First-principles data

formula & symmetry & case & method & E$_{surf}$ [J/m²] \\
\hline
(11-20) trigonal MgHgZn$_2$Te$_4$ surface & P3m1, no. 156 & d$_{slab}$ = 11.0 Å & DFT (r2SCAN) & 0.22 \\